First-principles data

Formula & Symmetry & Case & Method & Remark & Result \\
\hline
Nb2RuPt3Si4 & P-4m2 & at 15 GPa & PBEsol & - & density of states within about 0.2 eV of the Fermi energy 0.507 states/eV per atom \\
tetragonal LaRuCoAs$_2$ & I$\bar{4}$m2 & - & r2SCAN+SOC & - & density of states within about 0.2 eV of the Fermi energy 0.451 states/eV per atom \\
tetragonal Ti$_4$Mn & I4/m & in the unit cell of Ti$_4$Mo & HSE06 & - & density of states within about 0.2 eV of the Fermi energy 1.018 states/eV per atom \\
hexagonal Au$_2$Sb$_3$ & P6$_3$/mmc & - & HISS & - & density of states within about 0.2 eV of the Fermi energy 0.417 states/eV per atom \\
V4InAlC2 & P-6m2 & at 3 GPa & WC & - & density of states within about 0.2 eV of the Fermi energy 0.606 states/eV per atom \\
tetragonal MgTaCoAu & P4mm & in the unit cell of MgTaPtAu & SCAN+rVV10 & - & density of states within about 0.2 eV of the Fermi energy 0.728 states/eV per atom; Fermi-surface average of v$_F$ 3.361 10⁵ m/s \\
rhombohedral La$_2$Ge$_2$Se & R$\bar{3}$m & pressurized to 2 GPa & PBEsol & - & density of states within about 0.2 eV of the Fermi energy 0.354 states/eV per atom \\
NdP$_2$Rh$_2$ & P4/nmm & - & LDA & - & density of states within about 0.2 eV of the Fermi energy 1.191 states/eV per atom; degree of spin polarisation around E$_F$ 60.87 %; largest atomic spin magnetic moment 3.516 μ_B \\
orthorhombic V$_3$CAs & Cmcm & - & PBEsol & - & density of states within about 0.2 eV of the Fermi energy 0.829 states/eV per atom; G$_H$ 84.10 GPa; E$_{Hill}$ 222.4 GPa; VRH Poisson's ratio 0.323; longitudinal acoustic velocity (polycrystalline average) 6.877 km s⁻¹; speed of sound (shear waves, polycrystal) 3.519 km s⁻¹ \\
cubic Cu$_6$In$_2$N & Fm$\bar{3}$m & - & SOGGA & doubtful & density of states within about 0.2 eV of the Fermi energy 0.484 states/eV per atom \\
Cu3AsSe4 & I-42m & - & PBEsol+D3(BJ) & - & density of states within about 0.2 eV of the Fermi energy 0.306 states/eV per atom \\
trigonal Co$_2$Pt & P$\bar{3}$m1 & (0001) biaxial strain, ε = +1% & PBEsol+SOC & - & density of states within about 0.2 eV of the Fermi energy 0.917 states/eV per atom; largest atomic spin magnetic moment 1.760 μ_B; largest orbital moment magnitude on any atom 0.091 μ_B \\
hexagonal CaZnSi & P6$_3$/mmc & - & PBEsol & - & density of states within about 0.2 eV of the Fermi energy 0.250 states/eV per atom \\
Pd3Au4 & Immm & - & r2SCAN+SOC & - & density of states within about 0.2 eV of the Fermi energy 0.473 states/eV per atom \\
cubic Be$_2$Ge & Fm$\bar{3}$m & - & r2SCAN & - & density of states within about 0.2 eV of the Fermi energy 0.065 states/eV per atom; G$_H$ 64.85 GPa; E$_{Hill}$ 159.1 GPa; elastic stiffness constant C$_{11}$ 152.9 GPa; elastic stiffness constant C$_{12}$ 69.10 GPa; elastic stiffness constant C$_{44}$ 86.92 GPa \\
monoclinic VTiCN & P2/m & - & r2SCAN & - & density of states within about 0.2 eV of the Fermi energy 0.416 states/eV per atom \\